{"compound": "Zn6Nb", "space_group": "Fm-3m, no. 225", "method": "DFT (r2SCAN)", "volume of the conventional unit cell (28 atoms) [Å³]": 471.5}
{"compound": "K2IrCl5·H2O", "space_group": "Pnma, no. 62", "method": "DFT (r2SCAN)", "cell volume V (44 atoms) [Å³]": 934.6}
{"compound": "Cr2LaSiGeC", "space_group": "P4mm, no. 99", "method": "HISS", "remark": "doubtful", "cell volume V (6 atoms) [Å³]": 95.01}
{"compound": "FeNa2O3", "space_group": "C2/c, no. 15", "method": "r2SCAN+U", "unit cell volume (24 atoms) [Å³]": 296.6}
{"compound": "SnMnAs2", "space_group": "I-42d, no. 122", "method": "HSE06+D3", "unit cell volume (16 atoms) [Å³]": 409.9}
{"compound": "Zn4HgS2Te3", "space_group": "Cm, no. 8", "method": "DFT (r2SCAN)", "unit cell volume [Å³]": 518.0, "number of atoms in the cell": 20}
{"compound": "Hf8C2O", "space_group": "C2/m", "method": "DFT (r2SCAN)", "conventional cell volume (Z = 2) [Å³]": 380.6}
{"compound": "Rb3SbSe4", "space_group": "I-43m, no. 217", "method": "vdW-DF2", "cell volume V (Z = 2) [Å³]": 619.0}
{"compound": "ZnCsSb2", "space_group": "P21/c, no. 14", "method": "DFT (r2SCAN)", "unit cell volume [Å³]": 601.9, "number of atoms in the cell": 16, "volume per atom [Å³]": 37.62}
{"compound": "Bi2AlGa", "space_group": "P-4m2, no. 115", "method": "WC", "volume of the conventional unit cell [Å³]": 127.3, "number of atoms in the cell": 4, "volume per atom [Å³]": 31.84}
{"compound": "AlGa2B2P5", "space_group": "Cm, no. 8", "method": "DFT (PBEsol)", "unit cell volume [Å³]": 326.1, "number of atoms in the cell": 20}
{"compound": "Ba2CdPtO4", "space_group": "P4/mmm", "method": "DFT (r2SCAN)", "unit cell volume [Å³]": 133.9, "number of atoms in the cell": 8}